First-principles data

crystal  symmetry  method  result
AuS  C2/m  HSE06+D3  cell volume (8 atoms) 181.0 Å³
K2RbTlCd2Si2S8  P222  HSE  conventional cell volume 405.4 Å³; number of atoms in the cell 16; volume per atom 25.34 Å³